Simulation summary

PBEsol gives monoclinic indium germanate a unit cell volume (22 atoms) of 286.5 Å³.
r2SCAN gives Ti2AgCu (P4mm) a volume of the unit cell (4 atoms) of 61.88 Å³ and a volume per atom of 15.47 Å³.
HSE06 gives Sc2Cu3In2 (R-3m) a unit cell volume (hexagonal axes, Z = 3) of 392.3 Å³ and a volume per atom of 18.68 Å³.
r2SCAN gives InGa3AsSb3 (Pmm2) a unit cell volume (8 atoms) of 230.1 Å³.
PET-MAD-S 1.6 (machine-learned potential) gives FeSi-type osmium monosilicide a volume of the unit cell (Z = 4) of 107.5 Å³.
r2SCAN gives Al4GeO8 (C2/m) a conventional cell volume of 256.9 Å³ and a number of atoms in the cell of 26.
MACE-MPA-0 (machine-learned potential) gives monoclinic titanium orthosilicate (C2) a volume of the unit cell of 438.8 Å³, a number of atoms in the cell of 24 and a volume per atom of 18.28 Å³.
LDA predicts that RbCs2TeH (P4/mmm) has a conventional cell volume of 174.3 Å³ and a number of formula units Z of 1.
r2SCAN predicts that trigonal chromium sesquisulfide has a unit cell volume (Z = 4) of 345.8 Å³ and a volume per atom of 17.29 Å³.
HSE06 gives monoclinic Cd3HgSSe2Te (Cm) a unit cell volume of 473.7 Å³ and a number of formula units Z of 2.
r2SCAN+rVV10 predicts that triclinic As2BaCaO7 (P-1) has a volume of the conventional unit cell (22 atoms) of 324.5 Å³.
r2SCAN predicts that NaLiScMnSe4 (P2/m) has a unit cell volume of 170.1 Å³ and a number of formula units Z of 1.